When (CH₃NH₃)₂NaRuBr₆ (C2/m) is calculated with r²SCAN+rVV10, the mean electron effective mass is 5.20 electron masses.
We ran r²SCAN+U on SrNiCr₂O₈ (R3̄) and found that its mean electron effective mass is 7.40 electron masses.
When BaCaMgCl₆ (P3̄1c) is calculated with r²SCAN+rVV10, the mean electron effective mass is 0.74 electron masses.
We ran WC on Cu₄Cd₂SiGeS₈ (Pm) and found that its mean electron effective mass is 0.14 electron masses.
When Sc2LiAgTe4 (Ima2) is calculated with GGA-PBEsol, the mean electron effective mass is 0.61 electron masses.
We ran r²SCAN+U on BaMnRuO₆ (P312) and found that its mean electron effective mass is 1.50 electron masses.
We ran r²SCAN on Rb3K4AgF8 (C2/m) and found that its mean electron effective mass is 0.73 electron masses.
We ran r²SCAN on LiLuO₂ (I4₁/amd) ((110) in-plane biaxial strain of +1.5%, no out-of-plane cell relaxation) and found that its mean electron effective mass is 0.44 electron masses.
We ran r²SCAN on LiGdAuAl (F4̄3m) and found that its mean electron effective mass is 0.50 electron masses.
We ran r²SCAN+rVV10 on ThP₂S₆ (P4₂/m) and found that its mean electron effective mass is 2.40 electron masses.
When CrSbO4 (Cmmm) is calculated with r²SCAN+U, the mean electron effective mass is 0.59 electron masses.
When Cs₂NaTlAs₂ (Ibam) is calculated with r²SCAN+rVV10, the mean electron effective mass is 0.70 electron masses.
We ran r²SCAN on Na2ClF (P4/nmm) and found that its mean electron effective mass is 0.47 electron masses.
We ran r²SCAN+U on CeSc(BO₃)₂ (R3̄) and found that its mean electron effective mass is 13.00 electron masses.
We ran GGA-PBEsol on Ba₄CaO₅ (I4/m) (remark: doubtful) and found that its mean electron effective mass is 0.54 electron masses.
When C11H13N5 (C2/c) is calculated with r²SCAN+rVV10, the mean electron effective mass is 1.80 electron masses.
When Al₂SeS (P2/m) is calculated with r²SCAN, the mean electron effective mass is 1.18 electron masses.
When Cs₂AuScH₆ (Cm) is calculated with HSE (remark: doubtful), the mean electron effective mass is 1.26 electron masses.
When Ba₂Pa₂O₇ (Imma) is calculated with r²SCAN, the mean electron effective mass is 7.40 electron masses.
We ran r²SCAN+rVV10 on (C₂H₁₀N₂)Br₂ (C2/m) and found that its mean electron effective mass is 0.59 electron masses.
When Ni₂VO₃(PO₄) (Cm) is calculated with r²SCAN+U, the mean electron effective mass is 6.80 electron masses.
We ran r²SCAN on Li₂PbP₂O₇ (R32) and found that its mean electron effective mass is 1.60 electron masses.
We ran EV93 on a 2D sheet of o-SiP₂ (Pnma) (thickness of 3 layers) and found that its mean electron effective mass is 0.26 electron masses.
We ran r²SCAN on RbSb₂(C₂O₄)F₅ (P2₁2₁2₁) and found that its mean electron effective mass is 10.00 electron masses.
We ran r²SCAN on Pb3Zn3V2TeO14 (P321) and found that its mean electron effective mass is 0.68 electron masses.
We ran r²SCAN on GdPaO4 (R-3m) and found that its mean electron effective mass is 3.30 electron masses.
We ran MS2 on MoInO4 (Cmmm) (remark: doubtful) and found that its mean electron effective mass is 1.30 electron masses.
When Sr2GeO4 (Pna21) is calculated with r²SCAN, the mean electron effective mass is 0.43 electron masses.
We ran r²SCAN+rVV10 on BaNpS₃ (Pnma) and found that its mean electron effective mass is 2.10 electron masses.
We ran r²SCAN+U+rVV10 on RbNiIrCl₆ (P312) and found that its mean electron effective mass is 25.00 electron masses.
When Rb₂SrCaAsP (Pm) (+3% [100] uniaxial strain, lateral dimensions fixed) is calculated with HSE, the mean electron effective mass is 0.24 electron masses.
We ran r²SCAN+rVV10 on C₁₄H₁₂BrNO (P1̄) and found that its mean electron effective mass is 4.70 electron masses.